Simulation summary

DFT (PBE) predicts that DyIr2Sb (P63/mmc) (remark: 4f moments left out) has a magnetic moment of 0.00 μB per formula unit.
HSE06 hybrid DFT predicts that Ag2ZnO2 (P4_12_12) has a magnetic moment of 0.00 μB per formula unit.